DFT results

We ran r2SCAN+rVV10 and r2SCAN on tetragonal Ag2AlSbTe4 [I-4] and found that its strongest Raman line is 115 cm-1, its strongest Raman line percent of area is 41, its strongest Raman line efficiency is 11000 ×10⁻⁹ per cm per sr, its total Raman efficiency is 26000 ×10⁻⁹ per cm per sr and its mean electronic permittivity is 10.93.

When Bi4As2S3 [P-3m1] is calculated with r2SCAN+rVV10 and r2SCAN, the strongest Raman line is 125 cm-1, the strongest Raman line percent of area is 50, the strongest Raman line efficiency is 210000 ×10⁻⁹ per cm per sr, the total Raman efficiency is 410000 ×10⁻⁹ per cm per sr and the mean electronic permittivity is 25.69.

When cubic thallium niobium selenide (Tl3NbSe4) [I-43m] is calculated with r2SCAN+rVV10 and r2SCAN, the strongest Raman line is 92 cm-1, the strongest Raman line percent of area is 81, the strongest Raman line efficiency is 14000 ×10⁻⁹ per cm per sr, the total Raman efficiency is 18000 ×10⁻⁹ per cm per sr and the mean electronic permittivity is 7.67.

We ran r2SCAN+rVV10 and r2SCAN on triclinic BaAg2SiSe3S [P1] and found that its strongest Raman line is 269 cm-1, its strongest Raman line percent of area is 30, its strongest Raman line efficiency is 1000 ×10⁻⁹ per cm per sr, its total Raman efficiency is 3400 ×10⁻⁹ per cm per sr and its mean electronic permittivity is 6.39.

When trigonal lanthanum niobium oxide (LaNb7O19) [P321] is calculated with r²SCAN, the strongest Raman line is 143 cm-1, the strongest Raman line percent of area is 10, the strongest Raman line efficiency is 270 ×10⁻⁹ per cm per sr, the total Raman efficiency is 2800 ×10⁻⁹ per cm per sr and the mean electronic permittivity is 5.85.

When Zn2GeS4 [I-42m] is calculated with r²SCAN, the strongest Raman line is 368 cm-1, the strongest Raman line percent of area is 41, the strongest Raman line efficiency is 810 ×10⁻⁹ per cm per sr, the total Raman efficiency is 2000 ×10⁻⁹ per cm per sr and the mean electronic permittivity is 5.45.

We ran r²SCAN on tetragonal iridium tantalum oxide (IrTaO4) [I4_1md] and found that its strongest Raman line is 835 cm-1, its strongest Raman line percent of area is 55, its strongest Raman line efficiency is 7200 ×10⁻⁹ per cm per sr, its total Raman efficiency is 13000 ×10⁻⁹ per cm per sr and its mean electronic permittivity is 7.79.

When orthorhombic lanthanum scandium sulfide (LaScS3) [Pnma] is calculated with r²SCAN, the strongest Raman line is 175 cm-1, the strongest Raman line percent of area is 12, the strongest Raman line efficiency is 230 ×10⁻⁹ per cm per sr, the total Raman efficiency is 1900 ×10⁻⁹ per cm per sr and the mean electronic permittivity is 7.15.

When P2TeS6 [R3] is calculated with r2SCAN+rVV10 and r2SCAN, the strongest Raman line is 239 cm-1, the strongest Raman line percent of area is 36, the strongest Raman line efficiency is 6400 ×10⁻⁹ per cm per sr, the total Raman efficiency is 18000 ×10⁻⁹ per cm per sr and the mean electronic permittivity is 7.79.